Calculated properties

CuBeGe$_{2}$SiAs$_{5}$ (space group P1, No. 1) / HSE06 / ΔH$_{f}$ -0.15 eV per atom
HfSiS (space group P4/nmm, No. 129) / phonons alone in r2SCAN, at 300 K / electron mean free path λ at 300 K (r2SCAN) 28.0 nm